| Compound | Space group | Case | Method | Remark | Result |
|---|---|---|---|---|---|
| ordered AlAs<sub>0.8</sub>Sb<sub>0.2</sub> | I-4m2 | - | r2SCAN meta-GGA | - | elastic constant C33 108.8 GPa; elastic constant C44 53.45 GPa; Poisson's ratio (Hill average) 0.255; Vickers hardness (empirical estimate) 6.325 GPa; longitudinal speed of sound in a polycrystal 5.763 km/s; transverse speed of sound in a polycrystal 3.306 km/s |
| SrPtSb | P-6m2 | - | r2SCAN meta-GGA | - | electron phonon coupling lambda 0.52; three lowest branches share of lambda 68 %; superconducting temperature 0.77 K; superconducting temperature anisotropic 0.91 K; superconducting temperature by McMillan's formula 0.87 K; superconducting temperature by Allen and Dynes formula 0.88 K |
| Y<sub>5</sub>CoIn<sub>2</sub> | Pbam | - | r2SCAN meta-GGA | - | volume 26.6 Å³ per atom |
| Cr<sub>4</sub>SnS<sub>8</sub> | F-43m | - | HSE06 hybrid DFT | - | calculated least direct gap 0.90 eV; calculated band gap with spin-orbit coupling 0.90 eV |
| ZnGaCrO<sub>4</sub> | Imma | - | r2SCAN+U | - | rms displacement at 298 K (Cr, a) 0.057 Å; rms displacement at 298 K (Cr, b) 0.055 Å; rms displacement at 298 K (Cr, c) 0.056 Å; rms displacement at 298 K (O, a) 0.066 Å; rms displacement at 298 K (O, b) 0.066 Å; rms displacement at 298 K (O, c) 0.066 Å |
| MnFe<sub>2</sub>Rh<sub>3</sub> | P4/mmm | - | r2SCAN meta-GGA | - | unscreened plasma energy of free electrons 4.76 eV; least unscreened plasma energy over polarisations 4.55 eV; sunlight absorbed by an opaque piece 42 %; daylight through a 10 nm film 13 %; width of hyperbolic range 0.00 eV; mean interband ε2 from 800 to 2500 nm 20 |
| ZrRuIrIn | F-43m | - | r2SCAN meta-GGA | - | calculated band gap 0.00 eV |
| Ca2Pt3PdAl4 | P-4m2 | neutral Pt vacancy (5-fold site), 30-atom cell | HISS | - | density of states within about 0.4 eV of the Fermi level 0.369 states/eV per atom |
| Nb<sub>6</sub>WFe | Amm2 | - | DFT (PBEsol) | - | lowest optical phonon at the zone centre (negative if imaginary) 137.7 cm⁻¹ |
| L12 Fe<sub>3</sub>Ga | - | - | HSE06 hybrid DFT | - | lowest optical phonon at the zone centre (negative if imaginary) 193.1 cm⁻¹ |
| Ti6BiN | R-3m | - | r2SCAN meta-GGA | - | bulk modulus 135 GPa |
| YCuO<sub>3</sub> | Pnma | (100) surface plane, 6.2 Å slab | HSE12 | doubtful: it includes the strain energy of another functional's geometry | surface energy 1.03 J/m² |
| Ti12In3Al | P4/mmm | - | r2SCAN meta-GGA | - | net moment 1.07 μB per atom |
| Sr<sub>2</sub>CuGe<sub>2</sub> | C2/m | - | DFT (PBEsol) | - | density of states within about 0.2 eV of the Fermi level 0.488 states/eV per atom; shear modulus (Hill average) 28.46 GPa; Young's modulus (Hill average) 71.07 GPa; Poisson's ratio (Hill average) 0.249; longitudinal speed of sound in a polycrystal 4.044 km/s; transverse speed of sound in a polycrystal 2.339 km/s |
| BaCeCl<sub>4</sub> | C2/c | - | HSE06 hybrid DFT | - | calculated band gap 0.94 eV |
| KLiBiF6 | P-31c | - | r2SCAN shifted to the HSE06 gap | - | direct absorption at 589 nm 0.00 per μm |